Calculated properties

With r²SCAN, we obtain for Al1 F3 [No. 204] (at a temperature of 300 K) a lattice thermal conductivity κL of 15 W/m·K, a lattice thermal conductivity without isotope scattering of 15 W/m·K, a lattice thermal conductivity at a grain size of 100 nm of 13 W/m·K, a phononic thermal diffusivity of 5.4 mm²/s, a CV/V of 2.79 MJ/(m³ K) and a heat-capacity-weighted anharmonic linewidth (% of frequency) of 1.2. Experiment gives Al1 F3 (phase not stated) a thermal conductivity of 0.31 W/(m K) (cross-plane, 0.194-0.544 um film on sapphire). With r²SCAN, we obtain for Au2 S4 Sr1 [No. 88] (at a temperature of 600 K) a phonon thermal conductivity along the a axis of 3.6 W/m·K, a lattice contribution to the b-axis thermal conductivity of 3.6 W/m·K and a κL along c of 4.5 W/m·K. Calculations on In1 Ir1 O8 Sc2 [No. 65] (at a temperature of 300 K) with r²SCAN yield a phonon thermal conductivity along the a axis of 11 W/m·K, a lattice contribution to the b-axis thermal conductivity of 7.7 W/m·K and a κL along c of 11 W/m·K. With r²SCAN, we obtain for B1 Li1 Si2 [No. 137] (at a temperature of 300 K) a phonon thermal conductivity along the a axis of 14 W/m·K, a lattice contribution to the b-axis thermal conductivity of 14 W/m·K and a κL along c of 14 W/m·K. With r²SCAN, we obtain for Ir1 P1 Te1 [No. 61] (at a temperature of 300 K) a lattice thermal conductivity κL of 25 W/m·K, a lattice thermal conductivity without isotope scattering of 27 W/m·K, a lattice thermal conductivity at a grain size of 100 nm of 11 W/m·K, a phononic thermal diffusivity of 13 mm²/s, a CV/V of 1.96 MJ/(m³ K) and a heat-capacity-weighted anharmonic linewidth (% of frequency) of 0.20. Calculations on pyroxene CaMnGe2O6 (at a temperature of 300 K) with r²SCAN+U yield a lattice thermal conductivity κL of 4.6 W/m·K, a lattice thermal conductivity without isotope scattering of 4.7 W/m·K, a lattice thermal conductivity at a grain size of 100 nm of 3.5 W/m·K, a phononic thermal diffusivity of 1.8 mm²/s, a CV/V of 2.52 MJ/(m³ K) and a heat-capacity-weighted anharmonic linewidth (% of frequency) of 2.0. Calculations on Ga1 O4 Sc1 Zn1 [No. 160] (at a temperature of 300 K) with r²SCAN yield a phonon thermal conductivity along the a axis of 17 W/m·K, a lattice contribution to the b-axis thermal conductivity of 17 W/m·K and a κL along c of 9.7 W/m·K. With r²SCAN+U, we obtain for Mo2 Ni3 O11 Te1 [No. 12] (at a temperature of 300 K) a lattice thermal conductivity κL of 4.7 W/m·K, a lattice thermal conductivity without isotope scattering of 4.8 W/m·K, a lattice thermal conductivity at a grain size of 100 nm of 3.2 W/m·K, a phononic thermal diffusivity of 1.8 mm²/s, a CV/V of 2.57 MJ/(m³ K) and a heat-capacity-weighted anharmonic linewidth (% of frequency) of 1.7. Calculations on Ba2 O6 Sb1 Yb1 [No. 225] (at a temperature of 600 K) with r²SCAN yield a lattice thermal conductivity κL of 2.7 W/m·K, a lattice thermal conductivity without isotope scattering of 2.7 W/m·K, a lattice thermal conductivity at a grain size of 100 nm of 2.3 W/m·K, a phononic thermal diffusivity of 1.0 mm²/s, a CV/V of 2.66 MJ/(m³ K) and a heat-capacity-weighted anharmonic linewidth (% of frequency) of 4.8. With r²SCAN, we obtain for wolframite-type GaTaO4 (at a temperature of 600 K) a phonon thermal conductivity along the a axis of 5.1 W/m·K, a lattice contribution to the b-axis thermal conductivity of 3.5 W/m·K and a κL along c of 5.7 W/m·K. With r²SCAN+rVV10, we obtain for Cd1 Te4 Zn3 [No. 215] (at a temperature of 300 K) a lattice thermal conductivity κL of 7.7 W/m·K, a lattice thermal conductivity without isotope scattering of 7.9 W/m·K, a lattice thermal conductivity at a grain size of 100 nm of 3.6 W/m·K, a phononic thermal diffusivity of 5.7 mm²/s, a CV/V of 1.35 MJ/(m³ K) and a heat-capacity-weighted anharmonic linewidth (% of frequency) of 1.2. With r²SCAN+rVV10, we obtain for Cu1 F1 H1 O1 [No. 14] (at a temperature of 300 K) a lattice thermal conductivity κL of 7.6 W/m·K, a lattice thermal conductivity without isotope scattering of 7.7 W/m·K, a lattice thermal conductivity at a grain size of 100 nm of 5.4 W/m·K, a phononic thermal diffusivity of 2.7 mm²/s, a CV/V of 2.81 MJ/(m³ K) and a heat-capacity-weighted anharmonic linewidth (% of frequency) of 2.1.